DFT results

- Zr4Sb5 [P63/mcm, no. 193]: r2SCAN meta-GGA volume of the conventional unit cell 420.5 Å³, number of formula units Z 2
- NaLiYScSeS3 [R3m]: r2SCAN meta-GGA unit cell volume (hexagonal axes) 503.0 Å³, number of atoms in the cell 24